[DFT (PBEsol)] InAl2N3 [P-3m1, No. 164]: frequency of the lowest Γ-point optical mode (negative values denote imaginary frequencies) = 154.8 cm-1, average κL at 300 K = 14.89 W m-1 K-1, lattice thermal conductivity perpendicular to the c axis at 300 K = 16.07 W m-1 K-1, phonon thermal conductivity along the c-axis at 300 K = 12.55 W m-1 K-1, isotopically pure lattice thermal conductivity κ_pure at 300 K, averaged over x, y and z = 14.91 W m-1 K-1
[DFT (r2SCAN)] AlGaF6 [R-3, No. 148]: frequency of the lowest Γ-point optical mode (negative values denote imaginary frequencies) = 138.0 cm-1, one-third of the trace of the high-frequency dielectric tensor = 2.068, zero-frequency electronic refractive index (directional average) = 1.438, optical birefringence (extraordinary minus ordinary) = 0.004
[MACE-MPA-0 (machine-learned potential)] LaMgZn2Al2 [P-3m1]: frequency of the lowest Γ-point optical mode (negative values denote imaginary frequencies) = 77.35 cm-1
[DFT (r2SCAN)] In3GaP3As [Pm, No. 6], external pressure of 6 GPa: frequency of the lowest Γ-point optical mode (negative values denote imaginary frequencies) = 50.06 cm-1
[DFT (PBEsol)] Pb6CdS7 [I4/mmm, No. 139]: frequency of the lowest Γ-point optical mode (negative values denote imaginary frequencies) = -58.42 cm-1
[DFT (PBEsol)] Sc4HfCd5 [P4/mmm]: frequency of the lowest Γ-point optical mode (negative values denote imaginary frequencies) = 51.82 cm-1
[DFT (r2SCAN)] C15 NbCr2 [Fd-3m], -0.8% uniaxial strain along [001]: frequency of the lowest Γ-point optical mode (negative values denote imaginary frequencies) = 196.4 cm-1
[DFT (PBEsol)] AgGaSe2 (silver gallium diselenide) [R-3m, No. 166], lattice fixed to that of AgInSe2: frequency of the lowest Γ-point optical mode (negative values denote imaginary frequencies) = -29.51 cm-1